DFT results

1. Ti5Ru4In (P4/mmm, #123): r2SCAN unit cell volume (Z = 1) 153.1 Å³
2. Hf14ZrTaO32 (P1): r2SCAN unit cell volume 553.0 Å³, number of formula units Z 1, volume per atom 11.52 Å³
3. Sc2Mg3Cd3 (R3m): PBEsol unit cell volume (hexagonal axes, 24 atoms) 495.4 Å³
4. NbCr2C2N (Amm2, #38): HSE06 unit cell volume (12 atoms) 107.4 Å³
5. Ag2CuAl6 (P-3m1, #164): PET-OMAD-S (machine-learned potential) unit cell volume 157.1 Å³, number of atoms in the cell 9
6. YSc2F9 (Cmmm, #65): PW91 unit cell volume (24 atoms) 431.6 Å³
7. SnSeTe (I212121): PBEsol (remark: doubtful: it relaxed to a cell whose proportions differ from the given one's by over 8%) unit cell volume 403.8 Å³, number of formula units Z 4, volume per atom 33.65 Å³
8. diaspore (AlHO2) (Pnma, #62): MACE-MPA-0 (machine-learned potential) unit cell volume (16 atoms) 121.8 Å³